Compound & Space group & System & observed & Theory & Remark & Result \\
\hline
TaVNi6 & Cmmm, No. 65 & uniaxial strain ∥ [100]: +3% & - & GGA-PBEsol & - & lowest optical phonon frequency at Γ (imaginary shown as negative) 103.8 cm^-1 \\
NaPdSn & Pnma, No. 62 & - & - & r²SCAN & - & heat of formation -0.44 eV per atom \\
ZnAlVO4 & Imma, No. 74 & - & - & r²SCAN+U shifted to the HSE06 gap & - & a-axis refractive index at 589 nm 1.95; index of refraction along b at a wavelength of 589 nm 2.13; n (E ∥ c, λ = 589 nm) 1.90 \\
CuInP2Se6 & P-31c & - & - & r²SCAN+rVV10 & - & P–Se nearest-neighbor distance 2.20 Å; Cu–Se nearest-neighbor distance 2.67 Å; In–Se nearest-neighbor distance 2.77 Å \\
Sr2Ga3Al & Fmmm, No. 69 & - & - & r²SCAN & - & volume 26.3 Å^3/atom \\
LiTlHgF6 & P-31c & - & - & r²SCAN & - & energy above the ground-state hull 48 meV/atom; cohesive energy of the solid 3.15 eV per atom; ρ_calc 6.99 g/cc; formation energy with SOC -2.087 eV per atom \\
LiNb3O8 & P21/c & - & static permittivity = 34 (ceramic, at microwave frequency) & r²SCANh & - & static relative permittivity 33.6 \\
TaNbSi2Sb2 & P4mm, No. 99 & - & - & r²SCAN & - & volume-normalized absorption cross section of a small nanosphere in water (400–700 nm) 6.1 μm²/μm³; volume-normalized absorption cross section of a small nanosphere in water (700–1350 nm) 2.8 μm²/μm³ \\
Cs2NpPuSe4 & P2/m, No. 10 & - & - & r²SCAN+rVV10 & - & heat of formation -1.82 eV per atom \\
Ho2OsB6 & Pbam, No. 55 & - & - & r²SCAN & - & interband contribution to ε2 at 3 eV 15; interband contribution to ε2 at 5 eV 9.9 \\
SiAsSe & Pnna, No. 52 & - & - & r²SCAN and r²SCAN+rVV10 & - & frequency of the highest polar LO mode 495 cm^-1 \\
Sn4N & Cmmm, No. 65 & - & - & WC & - & density of states N(E) averaged over approximately EF ± 0.2 eV 0.479 states/eV per atom \\
stannite-type Cu2ZnSnS4 & - & vacancy on the S sublattice (V_S), at the chemical potential limit most favorable to the defect & - & r²SCAN with HSE06 band edges & - & defect formation energy at mid-gap 1.18 eV \\
Pt4Zn3In & I4/mmm, No. 139 & - & - & r²SCAN & - & free-carrier plasma frequency 7.11 eV; RMS Fermi velocity 12.6 ×10⁵ m/s; ρλ 12.7 ×10⁻¹⁶ Ω m²; minimum plasma frequency 6.29 eV; largest principal plasma frequency 8.52 eV; ρ × λ (best axis) 8.78 ×10⁻¹⁶ Ω m² \\
TlNp2F8 & C2/m, No. 12 & - & - & HSE & - & calculated direct gap Eg^dir 0.35 eV \\
La2Ni2Al3 & C2/m, No. 12 & - & - & r²SCAN & - & stiffness matrix element C44 61.0 GPa; stiffness matrix element C55 44.0 GPa; stiffness matrix element C66 35.3 GPa; stiffness matrix element C15 -8.8 GPa; stiffness matrix element C25 -9.8 GPa; stiffness matrix element C35 17.0 GPa \\
Y2Ir2Zn3 & C2/m, No. 12 & - & - & r²SCAN & - & interband contribution to ε2 at 0.5 eV 75; interband contribution to ε2 at 0.75 eV 55; interband contribution to ε2 at 1 eV 40; interband contribution to ε2 at 1.25 eV 31; interband contribution to ε2 at 1.5 eV 26; interband contribution to ε2 at 2 eV 15 \\
gamma-TeO2 & - & holes & - & HSE06 with spin–orbit coupling & - & maximum power factor per unit relaxation time (PF/τ) at 300 K 11 ×10¹⁰ W/(m K² s); maximum power factor per unit relaxation time (PF/τ) at 600 K 24 ×10¹⁰ W/(m K² s); maximum power factor per unit relaxation time (PF/τ) at 900 K 33 ×10¹⁰ W/(m K² s) \\
HIrS2 & P3m1, No. 156 & - & - & HSE & - & heat of formation -0.43 eV per atom \\
Ge3P2As & C2/m & - & - & PET-OMAD-S (machine-learned potential) & - & bulk modulus 43 GPa \\
Ta2C(01-11) (P-3m1)/GaAs(110) (F-43m) junction & - & - & - & r²SCAN+rVV10 & this method failed a lab check: work of separation & interface separation energy 2.05 J m⁻² \\
film of PrCd(110) (Pm-3m) on KF(100) (Fm-3m), fit 2 & - & - & - & r²SCAN+rVV10 with HSE06 band edges & this method failed a lab check: a barrier's change between two metals on one substrate; 4f levels left out & n-type SBH 0.981 eV; p-type SBH 7.42 eV \\
CdHgS2 & Pna21, No. 33 & under biaxial strain of -0.75% in the (001) plane & - & mTASK & - & directional harmonic mean hole mass ⟨1/mh*⟩⁻¹ 0.390 m_0 \\
AgMnF5 & P-1, No. 2 & - & - & r²SCAN+U & - & ρ_calc 4.43 g/cc \\